compound & space group & method & result \\
\hline
Cs₂O₅Te₂ & Pbca, No. 61 & r²SCAN & effective mass of electrons along the crystallographic b axis 0.48 mₑ; conduction-band effective mass along c 0.49 mₑ; m_e*[100] 2.8 mₑ \\
Bi₃In₅S₁₂ & C2/m, No. 12 & r²SCAN & effective mass of electrons along the crystallographic b axis 0.41 mₑ; effective mass of electrons at an angle of 7° to the crystallographic c axis 1.6 mₑ; electron effective mass at 7° from the normal to the bc plane 5.2 mₑ \\